Calculated properties

Crystal & Space group & Theory & Result \\
\hline
CO$_{2}$ & #180 & PBE & volume of the unit cell (9 atoms) 75.08 Å³; volume per atom 8.342 Å³ \\
TaMoSb3S4 & P-1 & r2SCAN+D4 & unit cell volume 830.5 Å³; number of atoms in the cell 36; volume per atom 23.07 Å³ \\
Na$_{3}$BrF$_{2}$ & #164 & PBEsol & volume of the unit cell 99.22 Å³; number of formula units Z 1 \\
WPd3Cu2 & P4/mmm & r2SCAN+SOC & unit-cell volume 83.09 Å³; number of atoms in the cell 6 \\
W3Mo5N8 & Pm & r2SCAN & unit cell volume (16 atoms) 160.5 Å³; volume per atom 10.03 Å³ \\
LuNiP & P63/mmc & PBE & unit cell volume 192.4 Å³; number of atoms in the cell 12 \\
RhCu2Al2 & P3m1 & r2SCAN & conventional cell volume 71.67 Å³; number of formula units Z 1; volume per atom 14.33 Å³ \\
Au2CuSn & P63/mmc & r2SCAN & unit cell volume 148.0 Å³; number of atoms in the cell 8; volume per atom 18.50 Å³ \\